Simulation summary

NbW5V2 (I4/mmm)
functional: r2SCAN
volume of the unit cell: 246.8 Å³
number of formula units Z: 2

Sb3AsSeS2 (Cm)
functional: optB88-vdW
volume of the conventional unit cell: 415.5 Å³
number of atoms in the cell: 14